DFT results

At the HSE06 level, Al on Ga's site next to interstitial F in wurtzite GaN (space group P63mc) (remark: Al_Ga–F_i can rearrange into a lower defect; F_i can rearrange into a lower defect) shows a binding energy Eb (> 0 is attractive) for Fermi level at the valence band maximum of 0.30 eV, a binding energy Eb (> 0 is attractive) for Fermi level in the middle of the gap of 0.34 eV, a binding energy Eb (> 0 is attractive) for Fermi level at the conduction band minimum of 0.34 eV and a binding energy Eb (> 0 is attractive) for neutral pair from neutral constituents of 0.34 eV.
According to r2SCAN, the boron-silicon pair (B_Si–Si_N) in β-Si3N4 (space group P63/m) (remark: B_Si–Si_N(0) can rearrange into a lower defect; B_Si–Si_N can rearrange into a lower defect) has a binding energy Eb (> 0 is attractive) for B_Si (q = -1) + Si_N (q = +1) → (B_Si-Si_N) (q = 0) of 1.71 eV.
According to r2SCAN, the fluorine-magnesium pair (F_O–Mg_Hf) in HfO2 (space group Pca21) (remark: the host may rearrange around F_O–Mg_Hf(+1); the host may rearrange around Mg_Hf(0)) has a binding energy Eb (> 0 is attractive) for F_O (q = +1) + Mg_Hf (q = 0) → (F_O-Mg_Hf) (q = +1) of 0.65 eV.
At the HSE06 level, the gallium-strontium pair (Ga_Hf–Sr_Hf) in ZrHfO4 (space group Pc) (ordered alloy structure) (remark: some electrons of Ga_Hf(-3) may be the host's own; the host may rearrange around Ga_Hf(-3)) shows a binding energy Eb (> 0 is attractive) for Fermi level at the conduction band minimum of -0.51 eV.
At the PBE0 level, the germanium-magnesium pair (Ge_Al–Mg_Al) in α-Al2O3 shows a binding energy Eb (> 0 is attractive) for Ge_Al (q = +1) + Mg_Al (q = 0) → (Ge_Al-Mg_Al) (q = +1) of 0.10 eV, a binding energy Eb (> 0 is attractive) for Ge_Al (q = +1) + Mg_Al (q = -1) → (Ge_Al-Mg_Al) (q = 0) of 0.59 eV and a binding energy Eb (> 0 is attractive) for Ge_Al (q = -1) + Mg_Al (q = -1) → (Ge_Al-Mg_Al) (q = -2) of -0.37 eV.
According to r2SCAN, the germanium-niobium pair (Ge_Zr–Nb_Zr) in monoclinic ZrO2 (space group P21/c) has a binding energy Eb (> 0 is attractive) for Ge_Zr (q = +1) + Nb_Zr (q = +1) → (Ge_Zr-Nb_Zr) (q = +2) of -0.08 eV, a binding energy Eb (> 0 is attractive) for Ge_Zr (q = 0) + Nb_Zr (q = +1) → (Ge_Zr-Nb_Zr) (q = +1) of 0.23 eV, a binding energy Eb (> 0 is attractive) for Ge_Zr (q = -2) + Nb_Zr (q = +1) → (Ge_Zr-Nb_Zr) (q = -1) of 0.50 eV, a binding energy Eb (> 0 is attractive) for Ge_Zr (q = -2) + Nb_Zr (q = 0) → (Ge_Zr-Nb_Zr) (q = -2) of 0.13 eV and a binding energy Eb (> 0 is attractive) for Ge_Zr (q = -2) + Nb_Zr (q = -1) → (Ge_Zr-Nb_Zr) (q = -3) of -0.17 eV.
According to HSE06, the magnesium-vacancy pair (Mg_Si–V_Si) in 4H-SiC (space group P63mc) (remark: Mg_Si–v_Si(-1) can rearrange into a lower defect; the host may rearrange around Mg_Si–v_Si(-1); Mg_Si–v_Si can rearrange into a lower defect; v_Si can rearrange into a lower defect) has a binding energy Eb (> 0 is attractive) for Fermi level in the middle of the gap of -0.32 eV.
At the r2SCAN level, Mg on Ga's site next to S on O's site in β-Ga2O3 (space group C2/m) shows a binding energy Eb (> 0 is attractive) for Mg_Ga (q = -1) + S_O (q = +2) → (Mg_Ga-S_O) (q = +1) of 0.87 eV and a binding energy Eb (> 0 is attractive) for Mg_Ga (q = -1) + S_O (q = 0) → (Mg_Ga-S_O) (q = -1) of -0.09 eV.